r²SCAN+rVV10 run on orthorhombic YSc4Sb5 (No. 71) finished: resistivity × MFP, worst axis = 52.0 ×10⁻¹⁶ Ω m²